Computed values

| Formula | Symmetry | Theory | Result |
|---|---|---|---|
| UPd2Si2 | I4/mmm | hybrid DFT (HSE06) | unit cell volume 172.6 Å³; number of atoms in the cell 10 |
| ScGaO3 | R3c | DFT (PBEsol) | unit cell volume (hexagonal axes) 318.6 Å³; number of atoms in the cell 30 |
| Mg₂Pd₆B | Fm3̄m | MS-PBEl | unit cell volume 520.5 Å³; number of formula units Z 4 |
| LaRh₂SnAs | P4/nmm | DFT (r2SCAN) | unit cell volume 204.3 Å³; number of atoms in the cell 10; volume per atom 20.43 Å³ |
| Zn3SSe2 | I-4m2 | PET-MAD-S 1.6+D3(BJ) (machine-learned potential) | unit cell volume (Z = 2) 255.4 Å³ |
| AgHgSc₂Au₄Si₄ | Imm2 | r2SCAN+SOC | unit cell volume 429.8 Å³; number of formula units Z 2 |
| ZrIr₄Ag | F4̄3m | DFT (LDA) | unit cell volume (Z = 4) 381.8 Å³ |
| HoFeIr₂C₂ | P6̄2m | DFT (PBE) | unit cell volume (18 atoms) 220.3 Å³ |
| Zn₆Sn₃P₈ | P4̄m2 | DFT (r2SCAN) | unit cell volume (Z = 1) 362.4 Å³; volume per atom 21.32 Å³ |
| Pb₂CdS₃ | P3̄m1 | DFT (LDA) | unit cell volume (Z = 2) 278.5 Å³ |
| BaAg₂S₂ | I4₁/amd | PET-OMAD-S (machine-learned potential) | unit cell volume 514.4 Å³; number of formula units Z 4 |
| CrV₂O₄ | I4₁md | DFT (r2SCAN) | unit cell volume 272.4 Å³; number of atoms in the cell 28; volume per atom 9.730 Å³ |